First-principles data

Li4Ba3Sn8 (space group C2/m); DFT (r2SCAN); states at Fermi level with spin-orbit coupling: 0.14 per eV per atom
SrAu6Ga2 (space group C2/m); DFT (r2SCAN); states at Fermi level with spin-orbit coupling: 0.31 per eV per atom
CrMn3Pt12 (space group P4/mmm); DFT (r2SCAN); states at Fermi level with spin-orbit coupling: 0.83 per eV per atom; cohesive energy with spin-orbit coupling: 5.13 eV/atom
Y4Co7Sn6 (space group Im-3m); DFT (r2SCAN); states at Fermi level with spin-orbit coupling: 0.40 per eV per atom
NiPt3 (space group R-3m); DFT (r2SCAN); states at Fermi level with spin-orbit coupling: 0.76 per eV per atom; cohesive energy with spin-orbit coupling: 5.09 eV/atom
Ni7SnAs2 (space group I4/mmm); DFT (r2SCAN); states at Fermi level with spin-orbit coupling: 0.53 per eV per atom
Mg5Bi (space group Pmmn); DFT (r2SCAN); states at Fermi level with spin-orbit coupling: 0.41 per eV per atom
KReBr6 (space group C2/c); r2SCAN+rVV10; states at Fermi level with spin-orbit coupling: 0.38 per eV per atom
HfTiMoCu (space group F-43m); DFT (r2SCAN); states at Fermi level with spin-orbit coupling: 0.74 per eV per atom
Sr3ThTe7 (space group Imm2); r2SCAN+rVV10; states at Fermi level with spin-orbit coupling: 0.27 per eV per atom
NiIr2Pt (space group I-4m2); DFT (r2SCAN); states at Fermi level with spin-orbit coupling: 0.86 per eV per atom; cohesive energy with spin-orbit coupling: 5.62 eV/atom
MgPdPt2B (space group P4/mmm); DFT (r2SCAN); states at Fermi level with spin-orbit coupling: 0.46 per eV per atom
Sc6Pt13In4 (space group Im-3m); DFT (r2SCAN); states at Fermi level with spin-orbit coupling: 0.53 per eV per atom
Ti2CoIr (space group P4/mmm); DFT (r2SCAN); states at Fermi level with spin-orbit coupling: 0.49 per eV per atom; cohesive energy with spin-orbit coupling: 5.78 eV/atom
LaPdPt3B (space group P6/mmm); DFT (r2SCAN); states at Fermi level with spin-orbit coupling: 0.34 per eV per atom
Mg4PtAu (space group P4/mmm); DFT (r2SCAN); states at Fermi level with spin-orbit coupling: 0.33 per eV per atom